compound  space group  method  remark  result
Ba2FeIn2O6  C2/m  r²SCAN  another spin order may be lower  net moment per formula unit 4.00 μB
Cu3GeO5  P2/m  r²SCAN  the magnetic order is undecided  magnetic moment 0.00 μB/formula unit
GdSi62P  R3m  r²SCAN  the magnetic order is undecided  net moment per formula unit 7.00 μB
LaNiC2  Amm2  r²SCAN  -  net moment 0.00 μB/formula unit
UBiTe  P4/nmm  rVV10  -  net magnetic moment 2.75 μB/formula unit
GaCrIrO6  P42nm  r2SCAN+U  -  magnetic moment 0.00 μB per formula unit
W4Ni2Rh3Ir7  Pm  r²SCAN  -  magnetic moment per formula unit 0.00 μB
Fe5Co2  R-3m  r²SCAN  -  net moment 17.28 μB/formula unit